DFT results

Q: What does PET-MAD-S 1.6+D3(BJ) (machine-learned potential) give for gamma-GaSe (space group R3m)?
A: The unit cell volume (hexagonal axes, Z = 6) is 292.7 Å³.

Q: What does r2SCAN meta-GGA give for weberite-type Ag₂Te₂O₇?
A: The unit cell volume is 565.8 Å³ and the number of atoms in the cell is 44.

Q: What does r2SCAN meta-GGA give for YRhAs (space group P-62m)?
A: The unit cell volume (Z = 3) is 165.1 Å³ and the volume per atom is 18.34 Å³.

Q: What does MACE-MPA-0 (machine-learned potential) give for Ni₂GeSi (space group P2₁/m)?
A: The unit cell volume is 103.1 Å³ and the number of formula units Z is 2.

Task: estimate the r2SCANh result for orthorhombic I TiO₂.
Answer: unit cell volume (24 atoms) 228.0 Å³

Task: estimate the BLYP result for CsBi₃Se₅ (space group Pnma).
Answer: unit cell volume (Z = 4) 1335 Å³ and volume per atom 37.07 Å³

Task: estimate the PBE+D3(BJ) result for HfPt₂Se₆ (space group C2/m).
Answer: unit cell volume (Z = 2) 394.7 Å³

Q: What does DFT (PBEsol) give for RbCd₄P₂Sb (space group R3̄m)?
A: The unit cell volume (hexagonal axes) is 638.5 Å³ and the number of atoms in the cell is 24.

Task: estimate the r2SCAN+rVV10 result for TlMn3GaO8 (space group R-3m).
Answer: unit cell volume (hexagonal axes, Z = 3) 571.0 Å³

Task: estimate the SevenNet-0 (machine-learned potential) result for AsP2N5 (space group Cm).
Answer: unit cell volume 165.6 Å³ and number of atoms in the cell 16

Q: What does r2SCAN meta-GGA give for TaNbO5 (space group Pnma)?
A: The unit cell volume (Z = 4) is 500.4 Å³.

Task: estimate the DFT (PBEsol) result for Zr3TiO (space group Pm-3m).
Answer: unit cell volume (Z = 1) 86.90 Å³ and volume per atom 17.38 Å³